DFT results

Q: What does r²SCAN+rVV10 give for amorphous Sb₄₀S₅₀Te₁₀ (remark: a learned potential made the glass)?
A: The vibrational entropy at 300 K is 4.74 k_B per atom and the zero-point energy is 29.3 meV/atom.

Q: What does r²SCAN+rVV10 give for 1T-platinum diselenide (PtSe2)?
A: The energy above hull is 0.0 meV/atom, the cohesive energy is 4.28 eV/atom, the states at Fermi level is 0.08 per eV per atom, the unenhanced Sommerfeld coefficient is 0.57 mJ/(mol K²), the density is 9.23 g/cm³ and the formation energy with spin-orbit coupling is -0.435 eV/atom.
As measured, PtSe2 (P-3m1) has a density of 9.53 g/cm³.

Q: What does r²SCAN+rVV10 give for NaZr₂AsTe₂ in R3̄m?
A: The energy above hull is 0.0 meV/atom, the cohesive energy is 4.77 eV/atom, the states at Fermi level is 0.30 per eV per atom, the unenhanced Sommerfeld coefficient is 4.26 mJ/(mol K²), the density is 5.95 g/cm³ and the formation energy with spin-orbit coupling is -1.236 eV/atom.

Q: What does r2SCAN give for Fe₆CoGe in R3̄m?
A: The energy above hull is 20 meV/atom, the cohesive energy is 4.66 eV/atom, the states at Fermi level is 0.54 per eV per atom, the unenhanced Sommerfeld coefficient is 10.24 mJ/(mol K²) and the density is 8.20 g/cm³.

Q: What does PBEsol+DMFT give for Ti₃HfCN₃ in I4mm?
A: The electronic heat capacity coefficient γ is 7.760 mJ/(mol K²).

Task: estimate the r²SCAN+rVV10 result for La6Ge2SeS3 in C2/m.
Answer: energy above hull 24 meV/atom, cohesive energy 5.76 eV/atom, states at Fermi level 0.34 per eV per atom, unenhanced Sommerfeld coefficient 9.7 mJ/(mol K²) and density 5.77 g/cm³

Task: estimate the r2SCAN result for AgIn₂ with 2 of 8 Ag atoms replaced by Au and 2 of 16 In atoms by Al (remark: it fails the test of stability).
Answer: volume change on forming from the elements -2.94 %, heat of formation -0.0658 eV/atom and energy above competing phases 0.066 eV/atom

Q: What does r2SCAN give for BaAg₆Sn₂ in P4/mmm?
A: The energy above hull is 34 meV/atom, the cohesive energy is 3.07 eV/atom, the states at Fermi level is 0.29 per eV per atom, the unenhanced Sommerfeld coefficient is 6.12 mJ/(mol K²), the density is 8.25 g/cm³ and the formation energy with spin-orbit coupling is -0.205 eV/atom.

Task: estimate the PBEsol+DMFT result for CrMn2Ni in Fm-3m (+2.4% biaxial strain in the (001) plane).
Answer: electronic heat capacity coefficient γ 61.72 mJ/(mol K²)

Q: What does r²SCAN+U give for nickel tungstate (NiWO4) in P2/c?
A: The vibrational entropy (50 K) is 5.4 J/(mol K), the vibrational entropy (100 K) is 23.4 J/(mol K), the vibrational entropy (200 K) is 67.2 J/(mol K), the vibrational entropy (298 K) is 106.2 J/(mol K), the vibrational entropy (600 K) is 193.8 J/(mol K) and the vibrational entropy (1000 K) is 265.8 J/(mol K).
When it is measured, the standard entropy is 28.2 cal/(mol K) (298 K).

Task: estimate the r2SCAN result for Sr₄ThN₄ in C2/m.
Answer: energy above hull 54 meV/atom, cohesive energy 4.59 eV/atom, states at Fermi level 0.03 per eV per atom, unenhanced Sommerfeld coefficient 0.63 mJ/(mol K²), density 5.51 g/cm³ and formation energy with spin-orbit coupling -1.008 eV/atom

Task: estimate the r2SCAN result for WMoRuPt in Pmmm.
Answer: lowest optical phonon at the zone centre (negative if imaginary) 110.6 cm⁻¹, mean linear thermal expansion coefficient at 300 K 6.780 10⁻⁶/K, mean Grüneisen parameter at 300 K 2.395, heat capacity at constant pressure at 300 K 97.80 J/(mol K) and entropy at 298.15 K 136.00 J/(mol K)